* V<sub>2</sub>MnRu<sub>5</sub> (I4/mmm, #139): r2SCAN + spin-orbit coupling orbital moments (spins along c, V) -0.014 μB, orbital moments (spins along a, V) -0.008 μB
* CrSi (Pm-3m, #221): revTPSS density of states within about 0.2 eV of the Fermi level 0.943 states/eV per atom, mean Fermi velocity 3.266 10⁵ m/s, spin polarisation near the Fermi level -36.05 %, largest spin moment on one atom 1.632 μB
* La<sub>5</sub>Ni<sub>6</sub> (Cmmm, #65): r²SCAN volume 21.8 Å³ per atom
* MgPd<sub>12</sub>Ag<sub>3</sub> (P4/mmm, #123): r²SCAN interband ε2 (0.5 eV) 69, interband ε2 (0.75 eV) 33, interband ε2 (1 eV) 33, interband ε2 (1.25 eV) 25, interband ε2 (1.5 eV) 20, interband ε2 (2 eV) 16
* SrCaMnGaO<sub>5</sub> (C2, #5): r2SCAN+U and HSE06 elastic constant (C11) 204 GPa, elastic constant (C12) 90.2 GPa, elastic constant (C13) 102 GPa, elastic constant (C22) 231 GPa, elastic constant (C23) 76.4 GPa, elastic constant (C33) 217 GPa
* La<sub>4</sub>CuAl (P2<sub>1</sub>/m, #11): r²SCAN field gradient Vzz (Cu) 8.01 ×10²¹ V/m², field gradient's asymmetry (Cu) 0.34, quadrupole coupling size (Cu) 42.6 MHz, highest NQR line (Cu) 21.7 MHz, field gradient Vzz (Al) -0.69 ×10²¹ V/m², field gradient's asymmetry (Al) 0.49
* Y<sub>6</sub>Pt<sub>2</sub>In (Immm, #71): r²SCAN plasma frequency 1.65 eV, rms Fermi velocity 1.96 ×10⁵ m/s, resistivity times mean free path 39.9 ×10⁻¹⁶ Ω m², lowest plasma frequency 1.63 eV, highest plasma frequency 1.68 eV, resistivity times mean free path along best axis 38.5 ×10⁻¹⁶ Ω m²
* 4H-SiC (P63mc), W on C's site, site 2b at 1/3 2/3 0.44: HSE06 (remark: further charges may be stable) zero phonon line (hole capture at charge 0) 1.75 eV, relaxation energy (hole capture at charge 0) 0.24 eV, mean phonon energy (hole capture at charge 0) 86 meV, lower bound on the Huang Rhys factor (hole capture at charge 0) 2.8, classical barrier to nonradiative capture (hole capture at charge 0) 2.38 eV
* fcc Rh (100) on cubic MgS (100): r2SCAN+rVV10 (remark: this method failed a lab check: work of separation) work of separation 1.64 J/m²
* Cu8Ag (I4/mmm): r²SCAN permittivity at 633 nm (ε1) -11, permittivity at 633 nm (ε2) 7.8
* NaFe<sub>2</sub>Sb<sub>2</sub> (I4/mmm, #139), ε_[100] = +1.6%, uniaxial: GGA-PBEsol lattice constant c 17.01 Å, density 6.121 g/cm³, mean distance to the nearest neighbour 2.697 Å, shortest distance from Fe to its first shell of neighbours 2.457 Å, longest distance from Fe to its first shell of neighbours 2.604 Å, mean transverse strain -0.743 %
* ZrTiVMn3 (P-3m1): PBEsol+DMFT at 600 K with a fixed double counting, paramagnetic paramagnet's gap by DMFT 0.0 eV, mass enhancement by DMFT 1.86, electronic heat capacity coefficient γ by DMFT, per formula unit 41.4 mJ/(mol K²), largest instantaneous local moment along one axis by DMFT 2.31 μB, paramagnet's largest lasting local moment along one axis by DMFT 0.92 μB